Formula, Space group, Functional, Remark, Result
hexagonal MnFeAs, "P6̄2m, no. 189", DFT-r2SCAN, -, cell volume (Z = 3) 127.4 Å³; volume per atom 14.15 Å³
rhombohedral Cd₄SSe₂Te, "R3m, no. 160", PET-OMat-S (machine-learned potential), -, unit-cell volume (hexagonal axes) 730.5 Å³; number of formula units Z 3
tetragonal Ta₅O₁₁, "P4̄m2, no. 115", r2SCAN+rVV10, -, unit cell volume 203.8 Å³; number of formula units Z 1
monoclinic Y₂MgSiO₆, "P2₁/c, no. 14", r2SCAN+U, -, cell volume (Z = 2) 206.8 Å³
orthorhombic La₂Br₄ICl, "Amm2, no. 38", DFT-r2SCAN, -, unit cell volume 540.9 Å³; number of formula units Z 2
hexagonal InGaSeTe, "P6̄m2, no. 187", PBE+D3(BJ), -, unit cell volume 236.6 Å³; number of formula units Z 2
tetragonal CoGaB, "I4/mmm, no. 139", DFT-r2SCAN, -, unit-cell volume 125.4 Å³; number of atoms in the cell 12
Y3MoO6, R-3, DFT-HSE06, -, unit-cell volume (hexagonal axes) 841.8 Å³; number of atoms in the cell 60; volume per atom 14.03 Å³
Cs2Li2ZrPo4, C2/m, DFT-r2SCAN, -, volume of the conventional unit cell (Z = 2) 655.9 Å³; volume per atom 36.44 Å³
orthorhombic ordered Mg₀.₂Hg₀.₈S₀.₂Te₀.₈, "Imm2, no. 44", MACE-MPA-0 (machine-learned potential), -, cell volume (20 atoms) 686.6 Å³
monoclinic BaBiCuF₇, "P2₁/c, no. 14", DFT-r2SCAN, -, unit cell volume 643.2 Å³; number of atoms in the cell 40
tetragonal AlNO₄, "I4̄, no. 82", SevenNet-l3i5+D3(BJ) (machine-learned potential), -, unit cell volume (Z = 2) 133.5 Å³
MgAgSb, I-4c2, DFT-r2SCAN, -, unit-cell volume (48 atoms) 1076 Å³
BaCu2SnS4, P3121, r2SCAN0, -, volume of the unit cell 556.6 Å³; number of formula units Z 3
orthorhombic calcium peroxide, "Cmcm, no. 63", DFT (LDA), -, volume of the conventional unit cell (12 atoms) 158.2 Å³; volume per atom 13.19 Å³
orthorhombic SrLa₄PtSi₄, "Cmcm, no. 63", DFT-r2SCAN, -, cell volume 1051 Å³; number of formula units Z 4
NaAgNi3O8, R-3m, r2SCAN+U, -, "volume of the unit cell (hexagonal axes, Z = 3) 498.8 Å³"
Zr3InN, R-3c, DFT-r2SCAN, -, cell volume V (hexagonal axes) 549.9 Å³; number of formula units Z 6
monoclinic Hf₂MoWS₄Te₄, "Cm, no. 8", rev-vdW-DF2, -, unit cell volume 559.1 Å³; number of formula units Z 2
γ′-Fe4N, Pm-3m, r2SCAN+D3, -, volume of the unit cell (Z = 1) 53.95 Å³
monoclinic ordered Hf₀.₅Zr₀.₅Se₀.₅Te₁.₅, "Cm, no. 8", rVV10, -, volume of the conventional unit cell (12 atoms) 362.6 Å³
hexagonal MnNiGe, -, PET-OMat-S (machine-learned potential), -, volume of the conventional unit cell 75.38 Å³; number of atoms in the cell 6; volume per atom 12.56 Å³
PoSe2, P-1, r2SCAN+D3(BJ), -, unit cell volume (3 atoms) 87.92 Å³
FePd4Zn, P4/mmm, DFT-r2SCAN, -, unit cell volume 85.80 Å³; number of atoms in the cell 6
trigonal BaCd₂Sb₂, "P3̄m1, no. 164", PET-MAD-S 1.6 (machine-learned potential), -, unit cell volume 163.5 Å³; number of atoms in the cell 5
monoclinic CdZn₄Te₅, "Cm, no. 8", bond-order (force field), -, unit cell volume 571.8 Å³; number of formula units Z 2
rhombohedral Mn₂NCl, "R3̄m, no. 166", DFT-r2SCAN, not the ground state; doubtful, "unit cell volume (hexagonal axes, 12 atoms) 175.1 Å³"
MnFeRu4Ga2, P4/mmm, DFT-r2SCAN, -, volume of the conventional unit cell (Z = 1) 105.7 Å³
tetragonal RbMgSb, "P4/nmm, no. 129", DFT (LDA), -, cell volume (6 atoms) 188.8 Å³
rhombohedral CaGeF₆, "R3̄, no. 148", DFT-r2SCAN, -, "unit cell volume (hexagonal axes, 24 atoms) 344.0 Å³"
trigonal SnGe₂Te₃, "P3̄m1, no. 164", DFT-PBEsol, -, volume of the conventional unit cell 163.6 Å³; number of formula units Z 1
tetragonal CoGaAlS₄, "P4₁22, no. 91", DFT-r2SCAN, -, conventional cell volume (Z = 4) 499.8 Å³